According to r²SCAN, SrAl4O7 (strontium dialuminate) (space group No. 15) has a mass density of 3.25 g/cc, an energy relative to competing phases of 13 meV/atom and a cohesion energy of 6.32 eV/atom. As measured, SrAl4O7 (β, orthorhombic, Cmme) has a density of 4.84 g/cm³ (single crystal, X-ray density, phase prepared at high pressure).
At the r²SCAN level, Fe–Co–B glass (50 at.% Fe, 30 at.% Co and 20 at.% B) (remark: a learned potential made the glass) shows a ρ of 7.684 g/cc, an average coordination number Z of 12.175, an avg. bond length of 2.445 Å and a formation energy per atom of 0.004 eV/atom.
According to r²SCAN, Mo0.57W0.43 glass (remark: a learned potential made the glass; some cells are partly ordered) has a ρ of 13.7 g/cc.
At the r2SCAN+rVV10 level, amorphous In52Zn36Sn12 oxide (remark: a learned potential made the glass) shows a ρ of 6.521 g/cc, an E of 110.007 GPa, a mean cation coordination number of 5.209, an avg. bond length of 2.103 Å and a formation energy per atom of -1.704 eV/atom.
According to rev-vdW-DF2, GaSbSeS2 (space group Cmc21) has a mass density of 4.41 g/cc and an energy relative to competing phases of 48 meV/atom.
According to r²SCAN, Mo0.6W0.26Fe0.14 glass (remark: a learned potential made the glass) has a ρ of 12.110 g/cc, an average coordination number Z of 12.853, an avg. bond length of 2.837 Å and a formation energy per atom of 0.347 eV/atom.
At the r2SCAN+rVV10 level, amorphous In₂O₃–ZnO–SnO₂–ZrO₂ (19 mol% In₂O₃, 34.5 mol% ZnO, 33.3 mol% SnO₂, 13.1 mol% ZrO₂) (remark: a learned potential made the glass) shows a ρ of 6.392 g/cc, an E of 119.010 GPa, a mean cation coordination number of 5.476, an avg. bond length of 2.090 Å and a formation energy per atom of -1.964 eV/atom.
At the r²SCAN level, GdPt2Ge2 (space group No. 129) shows a mass density of 12.4 g/cc.